{"compound": "sulvanite Cu3NbSe4", "space_group": "P-43m", "system": "electrons", "method": "HSE06 + spin-orbit coupling", "S at carrier concentration 1e+18 cm⁻³ and T = 600 K [μV/K]": -691, "S at carrier concentration 1e+19 cm⁻³ and T = 600 K [μV/K]": -493, "S at carrier concentration 1e+20 cm⁻³ and T = 600 K [μV/K]": -297, "S at carrier concentration 1e+21 cm⁻³ and T = 600 K [μV/K]": -118}
{"compound": "high-temperature hexagonal Al2BaO4", "system": "conduction electrons", "method": "HSE06 + spin-orbit coupling", "S at carrier concentration 1e+18 cm⁻³ and T = 600 K [μV/K]": -480, "S at carrier concentration 1e+19 cm⁻³ and T = 600 K [μV/K]": -285, "S at carrier concentration 1e+20 cm⁻³ and T = 600 K [μV/K]": -116}
{"compound": "chalcopyrite SnMgAs2", "system": "p-type carriers", "method": "r2SCAN + spin-orbit coupling", "remark": "The undoped crystal's own electrons and holes change the coefficient by 10 μV/K or more up to 10¹⁸ per cm³ at 900 K, and the second set's often at heavier doping and lower temperature too. Those values hang on the gap, and on giving electrons and holes the same relaxation time. r2SCAN usually makes a gap too narrow. HSE06 gives these bands a gap of 1.25 eV", "S at carrier concentration 1e+18 cm⁻³ and T = 600 K [μV/K]": 595, "S at carrier concentration 1e+19 cm⁻³ and T = 600 K [μV/K]": 400, "S at carrier concentration 1e+20 cm⁻³ and T = 600 K [μV/K]": 222, "S at carrier concentration 1e+21 cm⁻³ and T = 600 K [μV/K]": 94}
{"compound": "Al2ZnSe2S2", "space_group": "C2, monoclinic", "system": "p-type carriers", "method": "r2SCAN + spin-orbit coupling", "S at carrier concentration 1e+18 cm⁻³ and T = 600 K [μV/K]": 720, "S at carrier concentration 1e+19 cm⁻³ and T = 600 K [μV/K]": 522, "S at carrier concentration 1e+20 cm⁻³ and T = 600 K [μV/K]": 325, "S at carrier concentration 1e+21 cm⁻³ and T = 600 K [μV/K]": 134}
{"compound": "Cd5Te4Se", "space_group": "P3m1", "system": "electrons", "method": "HSE06 + spin-orbit coupling", "S at carrier concentration 1e+18 cm⁻³ and T = 600 K [μV/K]": -322, "S at carrier concentration 1e+19 cm⁻³ and T = 600 K [μV/K]": -140, "S at carrier concentration 1e+20 cm⁻³ and T = 600 K [μV/K]": -37}
{"compound": "Ga7BN8", "space_group": "Cm, monoclinic", "system": "p-type carriers", "method": "HSE06 + spin-orbit coupling", "S at carrier concentration 1e+18 cm⁻³ and T = 600 K [μV/K]": 715, "S at carrier concentration 1e+19 cm⁻³ and T = 600 K [μV/K]": 517, "S at carrier concentration 1e+20 cm⁻³ and T = 600 K [μV/K]": 321, "S at carrier concentration 1e+21 cm⁻³ and T = 600 K [μV/K]": 146}
{"compound": "In2MgTe4", "space_group": "I-4, tetragonal", "system": "conduction electrons", "method": "r2SCAN + spin-orbit coupling", "S at carrier concentration 1e+18 cm⁻³ and T = 600 K [μV/K]": -527, "S at carrier concentration 1e+19 cm⁻³ and T = 600 K [μV/K]": -342, "S at carrier concentration 1e+20 cm⁻³ and T = 600 K [μV/K]": -199, "S at carrier concentration 1e+21 cm⁻³ and T = 600 K [μV/K]": -93}
{"compound": "ZnMoTeO6", "space_group": "P21212", "system": "holes", "method": "r2SCAN + spin-orbit coupling", "S at carrier concentration 1e+18 cm⁻³ and T = 600 K [μV/K]": 829, "S at carrier concentration 1e+19 cm⁻³ and T = 600 K [μV/K]": 631, "S at carrier concentration 1e+20 cm⁻³ and T = 600 K [μV/K]": 432, "S at carrier concentration 1e+21 cm⁻³ and T = 600 K [μV/K]": 232}